First-principles data

PET-OMat-S (machine-learned potential) predicts that CsB2C6 [Amm2] has a lowest ω_opt(Γ) (< 0 if imaginary) of -48.58 cm^-1.
PBEsol gives LaScO3 [P-6m2] (under 6 GPa) a lowest ω_opt(Γ) (< 0 if imaginary) of 108.5 cm^-1, a lattice thermal conductivity at 300 K, averaged over x, y and z of 9.461 W/m-K, a lattice contribution to the thermal conductivity normal to the c axis at 300 K of 7.346 W/m-K, a κL along the c axis at 300 K of 13.69 W/m-K and an orientation-averaged phonon thermal conductivity at 300 K for isotopically pure material of 9.464 W/m-K.
PBEsol predicts that ScAlN2 [R-3m] (+1.12% shear strain between [0001] and [11-20]) has a lowest ω_opt(Γ) (< 0 if imaginary) of 213.9 cm^-1, an average ε∞ of 8.047 and a zero-frequency electronic refractive index (directional average) of 2.837.
PET-OMat-S (machine-learned potential) gives VAl [P-6m2] a lowest ω_opt(Γ) (< 0 if imaginary) of 195.2 cm^-1.
PET-OMat-S (machine-learned potential) predicts that NbSiC2 [P3m1] has a lowest ω_opt(Γ) (< 0 if imaginary) of 138.3 cm^-1.
PBEsol predicts that RbTlO2 [R-3m] has a lowest ω_opt(Γ) (< 0 if imaginary) of 71.46 cm^-1, a lattice thermal conductivity at 300 K, averaged over x, y and z of 4.052 W/m-K, a lattice contribution to the thermal conductivity normal to the c axis at 300 K of 4.611 W/m-K, a κL along the c axis at 300 K of 2.934 W/m-K and an orientation-averaged phonon thermal conductivity at 300 K for isotopically pure material of 4.072 W/m-K.
LDA gives TaW2 [I4/mmm] a lowest ω_opt(Γ) (< 0 if imaginary) of 163.0 cm^-1.
PET-OMat-S (machine-learned potential) predicts that fluorite-type PtGa2 [Fm-3m] has a lowest ω_opt(Γ) (< 0 if imaginary) of 148.8 cm^-1.
PET-OMat-S (machine-learned potential) gives W2NbCN2 [P3m1] a lowest ω_opt(Γ) (< 0 if imaginary) of 103.4 cm^-1.
PBEsol gives GaAl2P2As [P3m1] (+1% biaxial strain in the (0001) plane) a lowest ω_opt(Γ) (< 0 if imaginary) of 67.79 cm^-1, a lattice thermal conductivity at 300 K, averaged over x, y and z of 36.91 W/m-K, a lattice contribution to the thermal conductivity normal to the c axis at 300 K of 41.34 W/m-K, a κL along the c axis at 300 K of 28.05 W/m-K and an orientation-averaged phonon thermal conductivity at 300 K for isotopically pure material of 37.39 W/m-K.
PBEsol predicts that HfSiC2 [P3m1] has a lowest ω_opt(Γ) (< 0 if imaginary) of 160.9 cm^-1.
r2SCAN predicts that Hf2TaNbC4 [P4/mmm] has a lowest ω_opt(Γ) (< 0 if imaginary) of 117.3 cm^-1.